Calculations on I4/mmm Pt2Si(101) on P63/mmc ScTe(10-10) with r2SCAN+rVV10 yield a work of separation of 1.27 J/m², a shortest distance across of 2.52 Å and a contact potential of 1.46 eV.

With r2SCAN+rVV10, we obtain for a film of Nb(110) on N-terminated Ti3AlN(001) a work of separation of 3.54 J/m², a work of adhesion (at most twice the metal's surface energy) of 3.54 J/m², a contact angle of 65 degrees and a spacing of 2.13 Å.

Calculations on P-6m2 WC(11-20) on Fm-3m Au(111) with r2SCAN+rVV10 yield a work of separation of 3.08 J/m², a shortest distance across of 2.44 Å and a contact potential of -0.522 eV.

Calculations on Fd-3m La2Sn2O7(100) on I41/a BaWO4(001) with r2SCAN+rVV10 yield a work of separation of 1.05 J/m², a shortest distance across of 2.21 Å and an interface dipole of -0.231 eV.

Calculations on P4/nmm WO3(001) on I4/mcm Ba3SiO5(001) with r2SCAN+rVV10 yield a work of separation of 0.692 J/m² and a shortest distance across of 2.78 Å.

With r2SCAN+rVV10, we obtain for Fm-3m Al(100) on Cmcm Sr3Sn2O7(100) (remark: this method failed a lab check: work of separation) a work of separation of 1.08 J/m².

Calculations on Pbcn CaB2O4(001) on F-43m ZnTe(110) with r2SCAN+rVV10 yield a work of separation of 0.34 J/m², a shortest distance across of 2.01 Å and an interface dipole of -1.18 eV.

With r2SCAN+rVV10, we obtain for P21/c Ag2SiS3(10-1) on P63/mmc ScAl3C3(0001) a work of separation of 1.14 J/m² and a shortest distance across of 2.33 Å.

With r2SCAN+rVV10, we obtain for Fm-3m SrF2(110) on Cm ScAl3N4(010) [wurtzite (11-20)] a work of separation of 1.04 J/m², a shortest distance across of 1.79 Å and an interface dipole of -1.44 eV.

With r2SCAN+rVV10, we obtain for P42/mnm TiO2(100) on P41212 MgAs4(101) a work of separation of 0.63 J/m², a shortest distance across of 1.96 Å and an interface dipole of 1.02 eV.

Calculations on Imma Zn2SnO4(010) [spinel (110)] on P21/m TiS3(001) with r2SCAN+rVV10 yield a work of separation of 0.46 J/m², a shortest distance across of 2.88 Å and an interface dipole of 0.80 eV.

Calculations on Im-3m Li(111) on Pbcn FeAl3Si2(001), lattice match 4 with r2SCAN+rVV10 yield a work of separation of 2.23 J/m², a shortest distance across of 2.50 Å and a contact potential of -1.83 eV.

Calculations on I4/mmm Ba2ZrO4(110) on P42/mnm MgF2(110), lattice match 3 with r2SCAN+rVV10 yield a work of separation of 1.15 J/m², a shortest distance across of 1.94 Å and an interface dipole of -0.586 eV.

Calculations on Ta(110) on TiB(210) (FeB structure) with r2SCAN+rVV10 yield a work of separation of 4.67 J/m², a work of adhesion (at most twice the metal's surface energy) of 4.67 J/m², a contact angle of 51 degrees and a spacing of 1.75 Å.

With r2SCAN+rVV10, we obtain for Pmn21 Ag3PS4(010) on Pmn21 Cu2CdSiS4(010) a work of separation of 0.73 J/m², a shortest distance across of 2.29 Å and an interface dipole of 0.10 eV.

With r2SCAN+rVV10, we obtain for Fm-3m MgO(100) on P212121 KAs(001) a work of separation of 0.29 J/m², a shortest distance across of 2.67 Å and an interface dipole of 0.83 eV.